Mg4IrRhGe2 (space group P-6m2) by DFT-PBEsol -> formation energy from the elements -0.49 eV/atom
In₃Ir (space group Pnma), Ir 4f core-level photoemission, reference: iridium, in space group 225 by DFT-r2SCAN -> binding energy with respect to E_F 59.91 eV, core-level shift -0.89 eV, ΔBE (initial-state contribution) -1.16 eV, final-state contribution to the CLS 0.27 eV
Fm3̄m Au(100)/Fm3̄m PbTe(100) junction by r2SCAN+rVV10 -> shortest nearest-neighbour distance across the interface 2.81 angstrom, interface dipole potential 1.09 eV
Sc₂GeTe (space group R3̄m) by PET-OMat-S (machine-learned potential) -> formation energy from the elements -1.03 eV/atom
InPt₂Ba₆ (space group C2/m) by DFT-r2SCAN -> V/N 39.6 Å3/atom
V6MnGa5 (space group Cmmm) by DFT-r2SCAN -> Bader partial charge averaged over V sites 0.59 e, Bader partial charge averaged over Mn sites -0.19 e, Bader partial charge averaged over Ga sites -0.67 e
SnLaSb (space group Cmcm) by r2SCAN+rVV10 -> ε_2 at 3 eV excluding the intraband (Drude) term 12, ε_2 at 5 eV excluding the intraband (Drude) term 6.9
ZnBaF₄ (space group Cmc2₁) by DFT-r2SCAN -> elastic modulus c44 19.9 GPa, elastic modulus c55 44.0 GPa, elastic modulus c66 29.6 GPa
Cs2AgSbCl6 double perovskite (space group Fm-3m) by DFT-HSE06 -> formation energy from the elements -1.38 eV/atom
Sc₂SSeTe (space group Pm) by PET-OMat-S+D3(BJ) (machine-learned potential) -> frequency of the lowest Γ-point optical mode (negative values denote imaginary frequencies) 63.12 cm-1
Ga₂Y (space group I4₁/amd) by DFT-r2SCAN -> net magnetization 0.00 μB/atom
YTiF6 (space group Immm) by r2SCAN+U -> distance between the nearest titanium and fluorine atoms 1.97 angstrom, distance between the nearest yttrium and fluorine atoms 2.16 angstrom
PtNi₂FeN (space group P4/mmm) by DFT-r2SCAN -> ε_2 at 0.5 eV excluding the intraband (Drude) term 44, ε_2 at 0.75 eV excluding the intraband (Drude) term 41, ε_2 at 1 eV excluding the intraband (Drude) term 39, ε_2 at 1.25 eV excluding the intraband (Drude) term 32, ε_2 at 1.5 eV excluding the intraband (Drude) term 26, ε_2 at 2 eV excluding the intraband (Drude) term 21
V3Si2O5(OH)4 (space group P31m) by r2SCAN+U+rVV10 -> E above hull 42 meV atom⁻¹, mass density 3.26 g cm⁻³
P2₁3 RuSi(100)/R3̄c ZnCO₃(101̄4) junction by r2SCAN+rVV10 -> work of separation per unit area 0.71 J/m^2, shortest nearest-neighbour distance across the interface 2.19 angstrom, interface dipole potential -0.14 eV
Ga₄Ba₃O₉ (space group P1̄) by DFT-HSE06 -> calculated band gap 4.68 eV
Pd₅Sr₆O₁₅ (space group C2) by r2SCAN shifted to the HSE06 gap -> long-wavelength refractive index 2.31, electronic dielectric constant 5.35, index of refraction at 589 nm 2.46, double refraction at long wavelengths 0.247, double refraction for 589 nm light 0.301, lowest photon energy with direct absorption coefficient α_dir ≥ 1 μm⁻¹ 2.64 eV
Nb₂SrLi₂O₇ (space group I4/mmm) by DFT-r2SCAN -> electron effective mass in the ab plane 0.31 m0
AuRhCa₄ (space group P4/mmm) by DFT-r2SCAN -> total DOS at the Fermi energy calculated with SOC 0.35 per eV per atom
NbCoBa₄O₈ (space group Cmmm) by r2SCAN+U -> Ba-projected ⟨ω_ph⟩ 107 cm-1, Co-projected ⟨ω_ph⟩ 224 cm-1, Nb-projected ⟨ω_ph⟩ 254 cm-1, O-projected ⟨ω_ph⟩ 356 cm-1
Sc2InN3 (space group C2/m) by WC -> calculated band gap 0.78 eV
NiIrMnV (space group Pmmm), on the lattice of VMnIrRh by DFT (LDA) (remark: doubtful) -> calculated band gap 0.00 eV
Rb2MoS4 (space group Pnma) by r2SCAN+rVV10 -> max. phonon frequency 514 cm-1, highest Γ-point LO phonon wavenumber 514 cm-1, centroid of the phonon DOS 178 cm-1, θ_D (from mean phonon frequency) 341 K, widest gap in the phonon density of states 260 cm-1, zero-point energy 33.1 meV atom⁻¹
rhombohedral CsGeI₃, on the r2SCAN+rVV10 structure by an optimally tuned hybrid with spin-orbit coupling -> calculated minimum direct band gap 1.27 eV; vs measured: band gap = 1.6 eV